Computed values

Pt₃Sc₂Sn₃ (space group No. 193) by r2SCAN => total magnetic moment per formula unit 0.00 μB
Al₈Fe₄Sm (space group No. 139) by r2SCAN (remark: 4f moments left out; the magnetic order is undecided) => total magnetic moment per formula unit 7.24 μB
CdMnTe₂ (space group No. 160) by PBE (remark: not the ground state) => total magnetic moment per formula unit 4.99 μB
LiF (space group P4/mmm) by r2SCAN => total magnetic moment per formula unit 0.00 μB
Br₆CrCs₂K (space group No. 14) by PBE => total magnetic moment per formula unit 0.00 μB
Li₃MgNbO₅ (space group No. 2) by r²SCAN+U => total magnetic moment per formula unit 0.00 μB
ZnInON (space group Pca21) by r²SCAN+rVV10 => total magnetic moment per formula unit 0.00 μB
Ga32As7P24Cl (space group P-43m) by r2SCAN => total magnetic moment per formula unit 0.00 μB